{"formula": "SrCuAgSb2", "sg": "I-4m2", "xc": "r2SCAN+rVV10", "reflectance at 450 nm [%]": 51, "reflectance at 550 nm [%]": 43, "reflectance at 633 nm [%]": 46, "reflectance at 650 nm [%]": 46}